Computed values

Fr4O5At (space group I4); r2SCAN+rVV10; distance to the convex hull: 6 meV/atom; density: 7.71 g cm⁻³; E_form (SOC): -1.132 eV/atom
calcium nickel vanadium oxide (Ca3NiVO6) (space group R-3c); r2SCAN; E_f: -2.73 eV/atom
Rb2Ba3Cu2Sb2S10 (space group C2/m); r2SCAN+rVV10; computed energy gap: 1.50 eV
yavapaiite-type BaHfP2O8; mBEEF; computed energy gap: 5.56 eV
scandium gold telluride (ScAuTe3) (space group Cmc21); r2SCAN+D3(BJ); min. optical phonon freq. at Γ (imag. as negative): 28.86 cm⁻¹
vanadium boride (V2B3) (space group Cmcm); r2SCAN; superconducting T_c for a Coulomb pseudopotential of 0.10: 0.40 K; superconducting T_c for a Coulomb pseudopotential of 0.16: 0.00 K
rubidium lutetium telluride (RbLuTe2) (space group R-3m), lattice fixed to that of CsLuTe2; HSE12s; computed energy gap: 2.12 eV
lithium protactinium titanium sulfide (Li2PaTi2S6) (space group C2/m); r2SCAN; absolute local spin moment on Pa including SOC: 0.41 Bohr magnetons; absolute local spin moment on Ti including SOC: 0.91 Bohr magnetons
Sr2TlSbO6 (space group R-3), Pb substituting for Tl, 1 in 4; r2SCAN; energy of substitution: -0.29 eV
indium oxyfluoride (InOF) (space group Pmmn); r2SCAN+rVV10; in-plane conduction-band effective mass: 0.28 m0; electron density-of-states effective mass: 0.29 m0; conduction-band effective DOS at 300 K: 4e+18 per cm³; energy separation between the two lowest conduction bands: 3.89 eV; valence-band hole effective mass: 1.7 m0; effective mass of holes within the layers: 1.2 m0
calcium hafnium vanadium antimonide (Ca2HfVSb4) (space group P2/m); HSE06; computed energy gap: 0.00 eV
aluminum tin antimonide (AlSn3Sb3) (space group P3m1); r2SCAN+rVV10; E_f: -0.06 eV/atom